First-principles data

Ba2MgFeO6 (Fm-3m) by r²SCAN+U => Fe local moment 2.56 μ_B, O local moment 0.18 μ_B
tetragonal PdMnZr2 (P4/mmm) by r²SCAN => Zr local moment -0.53 μ_B, Mn local moment 3.56 μ_B, Pd local moment -0.08 μ_B
orthorhombic CoYbH4 (Cmcm) by r²SCAN => Yb local moment -0.32 μ_B, Co local moment 1.06 μ_B
orthorhombic UInFeS3 (Cmcm) by r²SCAN => Fe local moment 3.03 μ_B, U local moment -2.06 μ_B
Na3Ce2YS6 (C2/m) by r²SCAN => Ce local moment 0.99 μ_B
triclinic Pt4Ni4V (P1) by r²SCAN => V local moment -0.86 μ_B
hexagonal AuNi4La (P-6m2) by r²SCAN => La local moment -0.07 μ_B
Ba5Ca (C2/m) by r²SCAN => Ca local moment 0.06 μ_B